Computed values

At the PET-OMat-S (machine-learned potential) level, LaO2 (space group C2/m, #12) shows a structural energy difference relative to the Immm form of -64.78 meV atom⁻¹.